| Formula | Space group | System | Method | Remark | Result |
|---|---|---|---|---|---|
| trigonal Cd<sub>3</sub>HfRh<sub>8</sub> intermetallic | P3m1 | - | r²SCAN+rVV10+SOC | - | density of states within about 0.4 eV of the Fermi level 0.703 states/eV per atom |
| rhombohedral Hf<sub>2</sub>WCr<sub>3</sub> intermetallic | R-3m | substitutional Zr on the Hf site, Zr doping level: 25% | HSE06 | - | density of states within about 0.4 eV of the Fermi level 0.440 states/eV per atom |
| Ta3As5 | Cmcm | - | r²SCAN | doubtful: this method may have relaxed the cell to another structure than the given one | density of states within about 0.4 eV of the Fermi level 0.491 states/eV per atom |
| trigonal zirconium niobium gallium carbide Zr<sub>3</sub>NbGa<sub>2</sub>C<sub>2</sub> | P-3m1 | P-3m1-type order, 17% pairs of dissimilar atoms | GGA-PBEsol | - | density of states within about 0.4 eV of the Fermi level 0.374 states/eV per atom; energy relative to the P3m1 order -0.082 meV/atom |